First-principles data

PBE run on Pd2Co2GeSi3 (Pm, monoclinic) finished: volume of the unit cell = 110.4 Å³, number of atoms in the cell = 8, volume per atom = 13.80 Å³
SG4 run on Cu4Sn3Bi (Pmm2) finished: volume of the unit cell (Z = 1) = 151.5 Å³
PBEsol run on Cu2CdSnO4 (Imm2) (remark: not the ground state; doubtful) finished: volume of the unit cell = 246.1 Å³, number of atoms in the cell = 16
r2SCAN+U run on Mg4V3O7 (R-3) finished: volume of the unit cell (hexagonal axes, 84 atoms) = 808.1 Å³
GFN1-xTB (tight binding) run on InAl2P3 (P3m1) finished: volume of the unit cell (6 atoms) = 138.7 Å³, volume per atom = 23.11 Å³
r2SCAN run on Hf2FeCoIr2In2 (P-4m2, tetragonal) finished: volume of the unit cell (Z = 1) = 131.4 Å³
PBEsol run on Si3C (P63mc) finished: volume of the unit cell = 116.4 Å³, number of atoms in the cell = 8, volume per atom = 14.55 Å³
PBE run on Sn2GeSi (R3m) finished: volume of the unit cell (hexagonal axes) = 351.9 Å³, number of formula units Z = 3
r2SCAN run on La3FeSb6 (C2/m) finished: volume of the unit cell (Z = 4) = 1180 Å³, volume per atom = 29.49 Å³
PBEsol run on SrPdInGa3 (Cmcm) finished: volume of the unit cell = 488.9 Å³, number of atoms in the cell = 24
r2SCAN run on CaZn5 (P6/mmm, hexagonal) finished: volume of the unit cell = 102.1 Å³, number of formula units Z = 1, volume per atom = 17.02 Å³
r2SCAN run on TiCoRu2B (P4/mbm, tetragonal) finished: volume of the unit cell = 237.4 Å³, number of atoms in the cell = 20
SevenNet-0 (machine-learned potential) run on monoclinic Ba2BiTaO6 finished: volume of the unit cell (Z = 2) = 324.8 Å³, volume per atom = 16.24 Å³
r2SCAN+U run on CuMoF6 (P-1, triclinic) finished: volume of the unit cell (8 atoms) = 103.0 Å³
HSE06 run on NaNbO2 (P6_3/mmc, hexagonal) finished: volume of the unit cell (8 atoms) = 86.48 Å³
r2SCAN+rVV10 run on In3SbSe2 (Amm2) finished: volume of the unit cell (12 atoms) = 415.7 Å³